First-principles data

Calculations on CdHgZn₂Se₄ in P-42m with MACE-MPA-0 (machine-learned potential) yield an energy of formation of -0.6 eV/atom.

With r2SCAN, we obtain for Ni₉Ge₄B₂ in I-42m a states at the Fermi level of 0.37 per eV per atom.

Calculations on a random alloy of W0.85Pt0.15Se2 in P63/mmc with r2SCAN+rVV10 (remark: The cell didn't keep the structure that is given, since its atoms moved up to 1.4 Å from their sites, so its values are those of a distorted form) yield a mixing energy of 46.0 meV/atom, an interaction parameter of 1.082 eV per shared site, a density of 8.89 g/cm³ and a volume above Vegard's law of 3.0 %.

Calculations on CdZn4O5 in P-4m2 (temperature: 300) with r2SCAN yield a share of the heat-carrying phonons' scattering that is by four-phonon collisions at 300 K by the Boltzmann equation in r2SCAN of 12.8 % and a free path beyond which half of the heat is carried at 300 K by the Boltzmann equation in r2SCAN of 17.7 nm.

With HSE06, we obtain for TaIrRhZn in I-4m2 (+0.75% uniaxial strain along [001]) a lowest optical phonon at the zone centre (negative if imaginary) of 133.0 cm⁻¹.

With rev-vdW-DF2, we obtain for MnP₂Se₂ in P-3m1 a density of 4.644 g/cm³, a mean distance to the nearest neighbour of 2.297 Å, a lattice constant a of 3.102 Å, a lattice constant c of 11.79 Å and a mean distance from the P site to its first shell of neighbours of 2.132 Å.

With PBEsol, we obtain for the (100) surface of NaTl-type LiZn in Fd-3m a surface energy of 1.0 J/m2.

Calculations on Ni5Cd in P4/mmm with PBEsol (remark: without LO-TO splitting) yield a top optical phonon of 280 cm-1.

With WC, we obtain for Cd₂HgSeTe₂ in P3m1 (remark: doubtful: it includes the strain energy of another functional's geometry) an energy of formation of -0.3 eV/atom.

Calculations on BaLaZnNbO₆ in P1 (-1% uniaxial strain along [001]) with HSE06+BSE (remark: doubtful) yield a binding energy of the lowest direct exciton of 0.527 eV, an energy of the lowest bright exciton of 4.365 eV and a refractive index at 589 nm with excitons of 2.272.

With r2SCAN+rVV10, we obtain for melt-quenched amorphous Ta₁₆.₈La₆.₆Si₅.₇Ti₂.₅O₆₈.₄ (remark: a learned potential made the glass) a density of 6.29 g/cm³.

Calculations on NaAlF₄(100) in Cmcm (NaAlF₄ termination above NaAlF₄) with r2SCAN yield a surface energy of 0.8 J/m2.